Simulation summary

formula	space group	case	functional	energy relative to the unstrained cell [meV/atom]	mean in-plane stress, positive in tension [GPa]
SnPtSeS$_2$	C2/m	-2.25% biaxial strain in the (010) plane, other dimensions held	rVV10	4.960	-1.517
Rh$_2$Ta	Cmcm	-3.6% biaxial strain in the (010) plane, other dimensions held	SevenNet-l3i5 (machine-learned potential)	77.83	-25.55